Simulation summary

Ti3B4 [Immm] by DFT-LDA => average DOS within approximately ±0.2 eV of the Fermi level 0.358 states/eV per atom
Pd2AgCu3 [P4/mmm] by r²SCAN => average DOS within approximately ±0.2 eV of the Fermi level 0.228 states/eV per atom, Drude plasma energy ħω_p averaged over directions 5.877 eV, in-plane Drude plasma frequency 5.884 eV, unscreened plasma frequency along c 5.863 eV, direction-averaged ρλ 13.36 10⁻¹⁶ Ω m², resistivity–mean free path product in the basal plane 13.05 10⁻¹⁶ Ω m²
GaNi2Co [P4/mmm], (001)-plane biaxial strain: -3% by r2SCAN+SOC => average DOS within approximately ±0.2 eV of the Fermi level 0.549 states/eV per atom, largest single-site spin moment (m_max) 1.728 μ_B, largest orbital moment magnitude on any atom 0.075 μ_B
Cu3SbSe4 [P-43m] by GGA-PBEsol => average DOS within approximately ±0.2 eV of the Fermi level 0.366 states/eV per atom
La4Mg3Ge [P4/mmm] by GGA-PBEsol => average DOS within approximately ±0.2 eV of the Fermi level 0.954 states/eV per atom, GH 22.99 GPa, Hill Young's modulus EH 58.18 GPa, elastic constant C11 65.29 GPa, elastic constant C12 36.26 GPa, elastic constant C13 31.24 GPa
anticotunnite magnesium silicide (010) surface, 4.2-Å-thick slab by GGA-PBEsol => average DOS within approximately ±0.2 eV of the Fermi level 0.101 states/eV per atom
Nb2MoSi2 [P4/mbm] by r²SCAN => average DOS within approximately ±0.2 eV of the Fermi level 0.555 states/eV per atom
NiIr4Si2 [R-3m], (0001)-plane biaxial strain: +3% by vdW-DF2 => average DOS within approximately ±0.2 eV of the Fermi level 0.631 states/eV per atom
HgPd6Pt [P4/mmm] by r²SCAN => average DOS within approximately ±0.2 eV of the Fermi level 1.548 states/eV per atom
MoNb2Se6 [C2/m] by OFR2 (remark: doubtful) => average DOS within approximately ±0.2 eV of the Fermi level 0.316 states/eV per atom
Hf4FeNi [P4/mmm], on the lattice of Ti4FeNi by r²SCAN => average DOS within approximately ±0.2 eV of the Fermi level 0.734 states/eV per atom
La2CaGeN [P4/mmm] by HSE => average DOS within approximately ±0.2 eV of the Fermi level 0.334 states/eV per atom, GH 49.22 GPa, Hill Young's modulus EH 120.6 GPa, elastic constant C11 158.4 GPa, elastic constant C12 36.67 GPa, elastic constant C13 35.41 GPa
C15 NbCo2 [Fd-3m], +3% uniaxial strain along [001], other dimensions held by r²SCAN => average DOS within approximately ±0.2 eV of the Fermi level 1.541 states/eV per atom, strain energy 12.64 meV atom⁻¹, stress along the uniaxial loading direction (positive for tension) 10.74 GPa
Ni4PtCo [Pm] by GGA-PBEsol => average DOS within approximately ±0.2 eV of the Fermi level 1.322 states/eV per atom, spin polarization P close to the Fermi level -69.43 %, largest single-site spin moment (m_max) 1.807 μ_B
AlNi4La2Si3 [P-4m2] by vdW-DF-cx => average DOS within approximately ±0.2 eV of the Fermi level 0.719 states/eV per atom
CoTe5 [P2/m], at a pressure of 2 GPa by DFT-LDA => average DOS within approximately ±0.2 eV of the Fermi level 0.610 states/eV per atom